{"formula": "Nb₅CrMn₄", "sg": "No. 123", "case": "(001)-plane biaxial strain: -1.5%", "xc": "DFT-PBEsol", "relative change in the (001) interplanar spacing [%]": 0.979}